Computed values

Within PBEsol, La2W4SiGe3C2 (space group No. 107) (ε_[110] = -1.6%, uniaxial) is found to have a lowest optical phonon at the zone centre (negative if imaginary) of 88.82 cm⁻¹.